Computed values

Compound  Symmetry  Functional  Result
Y<sub>5</sub>Sb<sub>4</sub>Te  Immm  r2SCAN+rVV10  occupied Te 5s band centre relative to E<sub>F</sub> -12.58 eV; n(Te 5p) per atom summed over filled states 4.6; occupied Te 5p band centre relative to E<sub>F</sub> -4.25 eV
TiSnSe<sub>3</sub>  P2<sub>1</sub>/m  r2SCAN+rVV10  occupied Se 4p band centre relative to E<sub>F</sub> -3.40 eV
La8GeP3Te4  R-3m  r2SCAN+rVV10  occupied Ge 4p band centre relative to E<sub>F</sub> -1.37 eV; n(P 3p) per atom summed over filled states 3.8; occupied P 3p band centre relative to E<sub>F</sub> -2.57 eV; n(Te 5s) per atom summed over filled states 1.6; occupied Te 5s band centre relative to E<sub>F</sub> -11.78 eV; n(Te 5p) per atom summed over filled states 4.4
BaSn<sub>6</sub>Te<sub>8</sub>  P-3  r2SCAN+rVV10  occupied Te 5s band centre relative to E<sub>F</sub> -11.17 eV; n(Te 5p) per atom summed over filled states 4.4; occupied Te 5p band centre relative to E<sub>F</sub> -2.53 eV